Na2ZrSeO6 [R-3, rhombohedral] / r²SCAN / unit cell volume (hexagonal axes, Z = 3) 331.2 Å³ / volume per atom 11.04 Å³
KNaIn2Br4 (potassium sodium indium bromide) [P2/m, monoclinic] / GGA-PBEsol / unit cell volume 262.3 Å³ / number of formula units Z 1
AgAl4 [R-3m] / EAM (force field) / unit cell volume (hexagonal axes, 15 atoms) 249.5 Å³
intermetallic ZrNi2Be4 [P42/mnm, tetragonal] / r²SCAN / unit cell volume 151.1 Å³ / number of atoms in the cell 14 / volume per atom 10.79 Å³
intermetallic LaBi2 [Cmce, orthorhombic] / SevenNet-l3i5 (machine-learned potential) / unit cell volume (Z = 8) 811.4 Å³
W3MoSe4S4 [Pm, monoclinic] / PBE+D3(BJ) / unit cell volume (12 atoms) 223.5 Å³
Y2CN [R-3m] / GGA-PBE / unit cell volume (hexagonal axes, 12 atoms) 187.4 Å³
CsIF2 [P63/mmc, hexagonal] / vdW-DF3-opt1 / unit cell volume 250.2 Å³ / number of formula units Z 2 / volume per atom 31.27 Å³
intermetallic Ru6Rh6CuNi3 [Fmm2, orthorhombic] / GGA-PBEsol / unit cell volume 818.8 Å³ / number of formula units Z 4
Sc8CP3Te4 [R-3m] / r²SCAN / unit cell volume (hexagonal axes, Z = 3) 1010 Å³
Ge / Tersoff (force field) / unit cell volume 181.0 Å³ / number of atoms in the cell 8
Ga5Al3N4As4 [R3m, rhombohedral] / GGA-PBEsol / unit cell volume (hexagonal axes) 789.7 Å³ / number of formula units Z 3 / volume per atom 16.45 Å³
Li2BaSiTe4 [I-42m, tetragonal] / PET-MAD-S 1.6 (machine-learned potential) / unit cell volume (Z = 2) 504.9 Å³
intermetallic CaPdAl2 [Cmcm, orthorhombic] / r²SCAN / unit cell volume (16 atoms) 319.5 Å³
Hf2Ta2C3N [Pmmm] / BEEF-vdW / unit cell volume (Z = 1) 93.86 Å³
AuCo4NiSn2 [Amm2] / SevenNet-0 (machine-learned potential) / unit cell volume 228.2 Å³ / number of atoms in the cell 16 / volume per atom 14.26 Å³